Calculations on Mo$_{6}$ZnSi (Pm$\bar{3}$) with PET-MAD-S 1.6 (machine-learned potential) yield a shear modulus (Hill average) of 118.1 GPa, a Young's modulus (Hill average) of 294.6 GPa, an elastic constant C11 of 433.4 GPa, an elastic constant C12 of 74.86 GPa, an elastic constant C44 of 88.73 GPa and a Poisson's ratio (Hill average) of 0.247. Calculations on RbBaAs (P4/nmm) with PBEsol yield a shear modulus (Hill average) of 7.75 GPa, a Young's modulus (Hill average) of 20.39 GPa, an elastic constant C11 of 29.23 GPa, an elastic constant C12 of 17.37 GPa and an elastic constant C13 of 9.48 GPa. Calculations on CaBePH (P3m1) with PET-OMAD-S (machine-learned potential) yield a shear modulus (Hill average) of 53.61 GPa, a Young's modulus (Hill average) of 128.1 GPa, an elastic constant C11 of 166.3 GPa, an elastic constant C12 of 45.48 GPa, an elastic constant C13 of 31.56 GPa and an elastic constant C33 of 101.9 GPa. With r2SCAN, we obtain for PtTi (P2$_{1}$3) (constrained to the PtAl lattice) a shear modulus (Hill average) of 8.10 GPa, a Young's modulus (Hill average) of 24.07 GPa, an elastic constant C11 of 299.6 GPa, an elastic constant C12 of 288.8 GPa, an elastic constant C44 of 10.65 GPa and a Poisson's ratio (Hill average) of 0.486. Calculations on Mg2STe (P3m1) with PBEsol yield a shear modulus (Hill average) of 13.75 GPa, a Young's modulus (Hill average) of 37.34 GPa, an elastic constant C11 of 64.92 GPa, an elastic constant C12 of 36.16 GPa and an elastic constant C13 of 31.76 GPa. With SevenNet-l3i5 (machine-learned potential), we obtain for BaRhRuSn$_{2}$ (P4/nmm) a shear modulus (Hill average) of 8.12 GPa, a Young's modulus (Hill average) of 23.59 GPa, an elastic constant C11 of 109.4 GPa, an elastic constant C12 of 58.08 GPa, an elastic constant C13 of 79.45 GPa and an elastic constant C33 of 91.94 GPa. With PBEsol, we obtain for Ag$_{4}$SiGeSe$_{6}$ (Cm) a shear modulus (Hill average) of 13.63 GPa, a Young's modulus (Hill average) of 37.83 GPa, a Poisson's ratio (Hill average) of 0.388, a longitudinal speed of sound in a polycrystal of 3.619 km/s, a transverse speed of sound in a polycrystal of 1.550 km/s and an elastic Debye temperature of 179.5 K. With PBEsol, we obtain for Cd3Hg3Se5Te (P3m1) a shear modulus (Hill average) of 14.37 GPa, a Young's modulus (Hill average) of 39.30 GPa, an elastic constant C11 of 73.80 GPa, an elastic constant C12 of 40.21 GPa, an elastic constant C13 of 35.05 GPa and an elastic constant C33 of 77.98 GPa. With GFN1-xTB (tight binding), we obtain for AgCu$_{2}$Cl$_{4}$ (P$\bar{4}$2m) a shear modulus (Hill average) of 5.32 GPa, a Young's modulus (Hill average) of 14.66 GPa, an elastic constant C11 of 24.57 GPa, an elastic constant C12 of 17.60 GPa, an elastic constant C13 of 17.71 GPa and an elastic constant C33 of 25.34 GPa. Calculations on BaO$_{2}$ (C2/m) with PBEsol (remark: doubtful: it relaxed to a cell whose proportions differ from the given one's by over 8%) yield a shear modulus (Hill average) of 39.18 GPa, a Young's modulus (Hill average) of 100.9 GPa, a highest zone-centre vibration of the computed cell of 915.6 cm⁻¹, a Poisson's ratio (Hill average) of 0.288, a longitudinal speed of sound in a polycrystal of 4.782 km/s and a transverse speed of sound in a polycrystal of 2.609 km/s. Calculations on Ce2Fe3CoP4 (C222) with r2SCAN yield a shear modulus (Hill average) of 93.26 GPa, a Young's modulus (Hill average) of 230.1 GPa, a highest zone-centre vibration of the computed cell of 442.2 cm⁻¹, a Poisson's ratio (Hill average) of 0.234, a longitudinal speed of sound in a polycrystal of 6.165 km/s and a transverse speed of sound in a polycrystal of 3.635 km/s.